{"compound": "triclinic Ca2CrTa2O8", "space_group": "P-1", "method": "r2SCAN+U", "energy above hull (E_hull) [meV per atom]": 135, "density [g cm⁻³]": 6.25, "formation energy per atom including spin-orbit coupling [eV/atom]": -3.070}
{"compound": "orthorhombic Hf6Co5Ni", "space_group": "Immm", "method": "r2SCAN+SOC", "magneto-crystalline anisotropy energy density K_MCA [MJ/m³]": 0.24, "magnetic anisotropy energy (MAE) [meV per magnetic atom]": 0.057, "total spin magnetisation (μ₀M_spin) [T]": 0.25}
{"compound": "triclinic FeAsO4", "space_group": "P-1", "system": "at 300 K", "method": "r2SCAN+U", "median free path of the heat carriers [nm]": 43, "median v_g (heat carriers) [km s⁻¹]": 2.6, "median phonon scattering time for heat-carrying modes [ps]": 15}
{"compound": "La(CN2)F", "space_group": "P21/m", "system": "at 300 K", "method": "r2SCAN", "median free path of the heat carriers [nm]": 18, "median v_g (heat carriers) [km s⁻¹]": 2.8, "median phonon scattering time for heat-carrying modes [ps]": 5.9}
{"compound": "Gd2S3-type Sc2O3", "space_group": "Pnma", "method": "r2SCAN", "centre of the most intense infrared absorption band [cm^-1]": 347, "intensity of the strongest IR band [km/mol]": 1844, "total IR intensity [km/mol]": 5589, "highest polar LO phonon frequency [cm^-1]": 716}
{"compound": "AcTh2GeN5", "space_group": "I4/mcm", "method": "r2SCAN", "energy above hull (E_hull) [meV per atom]": 0.0, "cohesive energy per atom [eV/atom]": 6.24, "density [g cm⁻³]": 10.18, "formation energy per atom including spin-orbit coupling [eV/atom]": -1.437}
{"compound": "Tm2ZnS4", "space_group": "Pnma", "method": "LDA", "formation energy from the elements [eV/atom]": -1.76}
{"compound": "ScGa3N4", "space_group": "Cm", "method": "HSE06", "calculated direct gap E_g^dir [eV]": 3.44, "calculated E_g (with SOC) [eV]": 3.39}
{"compound": "tetragonal CoNi3Ga4Ge4", "space_group": "I-42m", "system": "-3.6% uniaxial strain along [110]", "method": "r2SCAN", "cell volume per atom [Å³ per atom]": 14.1}
{"compound": "tetragonal PdAlCr4S8", "space_group": "I-4m2", "system": "at 600 K", "method": "r2SCAN", "cubic-to-harmonic force ratio in percent at classical thermal displacements": 23, "percentage contribution of four-phonon processes to the scattering of heat-carrying phonons": 9, "tunnelling contribution as a percentage of thermal conductivity": 5}
{"compound": "chalcopyrite AgGaTe2", "system": "H(i)", "method": "HSE06", "trap level E_t − E_v (+/-) [eV]": 0.78, "trap depth E_c − E_t (+/-) [eV]": 0.49}
{"compound": "orthorhombic Ba3Pb2(BO3)3Br", "space_group": "C2221", "method": "r2SCAN", "powder SHG coefficient [pm/V]": 1.00, "largest second-harmonic generation d coefficient for all-parallel polarisations [pm/V]": 1.37, "Miller's ratio [pm/V]": 0.052}